Calculated properties

- Rh2DyGe2 (I4/mmm, #139), (101) slab, terminated by half a plane of Dy, with Rh beneath: r2SCAN meta-GGA specific surface energy 1.7 J/m²
- Ba5Ge2Te2 (Cmce, #64): r²SCAN+rVV10 energy above hull (E_hull) 0.0 meV per atom, cohesive energy of the solid 4.04 eV per atom, mass density 5.26 g/cm³, formation energy per atom including spin-orbit coupling -1.338 eV per atom
- AlCo3Mn2 (Cmmm, #65), (100) slab, film 7.9 angstroms in thickness: DFT (PBEsol) density of electronic states g(E) within roughly 0.2 eV on either side of the Fermi level 0.902 states/eV per atom, spin polarisation of the electronic states near the Fermi level 10.11 %, largest atomic spin magnetic moment 3.063 μB
- Si2TeS (P21/m, #11): r²SCAN+rVV10 bulk modulus B 27 GPa
- CH4N2Se (Pmc21, #26), with the lattice vectors of CH4N2S: G0W0+BSE (remark: doubtful: a control may not isolate what it is meant to, or may not be quite as described) E_b (lowest direct exciton) 1.063 eV, lowest bright exciton energy 4.736 eV, index of refraction n at a wavelength of 589 nm accounting for electron-hole attraction 1.883
- ZrSrSe3 (Pnma, #62): r²SCAN+rVV10 and r²SCAN electron Fröhlich coupling constant 1.48, polaron binding energy E_pol (electron) 38 meV, electron-polaron mass m_pol 0.77 m_e, hole polaron coupling constant (Froehlich alpha) 1.22, stabilisation energy of the hole polaron 31 meV, polaron-renormalized hole effective mass 0.51 m_e
- tetragonal PbTiO3 (P4mm): HSE06 hybrid DFT calculated smallest direct gap 3.98 eV, calculated E_g (with SOC) 3.04 eV, calculated smallest direct gap including spin–orbit coupling (SOC) 3.71 eV
- LaNiAuGe2 (I-4m2): r2SCAN meta-GGA resistivity–mean free path product along the worst axis 16.8 ×10⁻¹⁶ Ω m²
- Li2HgGeSe4 (I-42m): r²SCAN+rVV10 energy above hull (E_hull) 0.0 meV per atom, cohesive energy of the solid 3.10 eV per atom, mass density 5.18 g/cm³, formation energy per atom including spin-orbit coupling -0.748 eV per atom; vs expt.: Li2HgGeSe4 (orthorhombic, Pmn21): density 5.119 g/cm³ (calculated from X-ray cell)
- VCuO4 (Imma, #74), negative charge carriers (e⁻): r²SCAN with spin–orbit coupling (remark: The undoped crystal's own electrons and holes change the coefficient by 10 μV/K or more up to 10²⁰ per cm³ at 600 K and up to 10²⁰ at 900 K, and the second set's often at heavier doping and lower temperature too. Those values, of which some even have their sign reversed, hang on the gap, and on giving electrons and holes the same relaxation time. r2SCAN usually makes a gap too narrow. HSE06 gives these bands a gap of 1.88 eV) Seebeck coefficient at 300 K and a carrier concentration of 1e+18 cm⁻³ -750 uV/K, Seebeck coefficient at 300 K and a carrier concentration of 1e+19 cm⁻³ -558 uV/K, Seebeck coefficient at 300 K and a carrier concentration of 1e+20 cm⁻³ -359 uV/K, Seebeck coefficient at 300 K and a carrier concentration of 1e+21 cm⁻³ -160 uV/K
- CdK2GeTe4 (I-42m, #121): r²SCAN+rVV10 shifted to the HSE06 gap calculated offset of the absorption onset above the band gap 0.74 eV, direct-transition absorption onset at α = 10 × 10⁴ cm⁻¹ 2.35 eV, direct-transition absorption coefficient α(589 nm) 2.6 per μm, ideal solar cell efficiency for a 0.5 μm thick absorber with direct absorption only 16.2 %
- CuBiTe2 (P2/m, #10): r²SCAN+rVV10 average volume per atom 29 A^3/atom